First-principles data

| Formula | Space group | Case | Method | Remark | Result |
|---|---|---|---|---|---|
| BaFeRh₃As₃ | Cmme | - | r2SCAN | - | density ρ 7.93 g/cm³; signed distance to the hull of all other phases (positive above) 83 meV/atom; crystal binding energy relative to isolated atoms 4.60 eV/atom; N(EF) 0.37 per eV per atom |
| CuW₂O₇ | C2/c | - | r2SCAN+rVV10 | - | density ρ 7.92 g/cm³; crystal binding energy relative to isolated atoms 6.10 eV/atom |
| glassy Al₀.₅₇Si₀.₃₃B₀.₁O₁.₆₇ | - | - | r2SCAN+rVV10 | a learned potential made the glass | density ρ 2.679 g/cm³; Young modulus 102.343 GPa; mean number of nearest neighbours around a cation 4.199; avg. bond length 1.718 Å; formation energy relative to the pure elements -3.024 eV/atom |
| MoZr₂Se₃Te₃ | P3m1 | - | r2SCAN+rVV10 | - | density ρ 6.281 g/cm³; ⟨dNN⟩ 2.730 Å; cell parameter a 3.748 Å; lattice parameter c 19.52 Å; average nearest-neighbor distance at the 6-coordinate Zr site 2.732 Å |
| Sr₂NbMoO₆ | P2₁/c | - | r2SCAN | - | density ρ 5.89 g/cm³; signed distance to the hull of all other phases (positive above) 1 meV/atom; crystal binding energy relative to isolated atoms 6.19 eV/atom |
| Hg₃Cd₄Se₄S₃ | I4̄m2 | - | r2SCAN+rVV10 | - | density ρ 6.39 g/cm³; signed distance to the hull of all other phases (positive above) 33 meV/atom; crystal binding energy relative to isolated atoms 2.49 eV/atom |
| Mg4Zn2Al | R-3m | - | r2SCAN | elastically unstable | density ρ 3.11 g/cm³ |
| BaBS₃ | P1 | - | r2SCAN+rVV10 | - | density ρ 3.24 g/cm³; signed distance to the hull of all other phases (positive above) 53 meV/atom; crystal binding energy relative to isolated atoms 4.82 eV/atom |
| La2Y2Te7 | C2/m | no spin | r2SCAN+rVV10 | - | density ρ 6.56 g/cm³; crystal binding energy relative to isolated atoms 4.77 eV/atom; N(EF) 0.063 per eV per atom |
| Ce3Sn5 | Cmcm | - | r2SCAN | - | density ρ 7.43 g/cm³ |
| ScWC₂ | R3̄m | - | r2SCAN | - | density ρ 9.46 g/cm³; signed distance to the hull of all other phases (positive above) -18 meV/atom; crystal binding energy relative to isolated atoms 7.28 eV/atom; N(EF) 0.40 per eV per atom |
| Na2HgSn | Cmcm | - | r2SCAN | - | density ρ 5.34 g/cm³; signed distance to the hull of all other phases (positive above) 33 meV/atom; crystal binding energy relative to isolated atoms 1.73 eV/atom; N(EF) 0.13 per eV per atom |